Calculated properties

Ir2HgGa in Fm-3m | HSE06 hybrid DFT | density of states within about 0.2 eV of the Fermi level 0.234 states/eV per atom | mean Fermi velocity 10.11 10⁵ m/s
Cd4SeS3 in R3m, no. 160, hydrogen interstitial (H(i)) | DD-RSH-CAM | transition level above valence band (+1/0) 2.20 eV | transition level below conduction band (+1/0) 0.02 eV | transition level above valence band (0/-1) 2.21 eV | transition level below conduction band (0/-1) 0.02 eV